Simulation summary

According to derived from HSE06, and from the study of a defect (r2SCAN, against HSE06's band edges, with one trapped carrier's self-interaction removed), the point defect B_C in C2 O6 Rb1 Sc1 [R-3] has an impurity acceptor level depth, measured from the closest band edge of 1.87 eV.